Simulation summary

| Formula | Space group | Method | Result |
|---|---|---|---|
| tetragonal Sc₃Pt₂Ga | P4/mmm, #123 | MACE-MPA-0 (machine-learned potential) | volume of the unit cell 109.6 Å³; number of atoms in the cell 6 |
| monoclinic BaAgInP₂ | C2/m, #12 | PET-OMat-S (machine-learned potential) | volume of the unit cell 542.8 Å³; number of atoms in the cell 20; volume per atom 27.14 Å³ |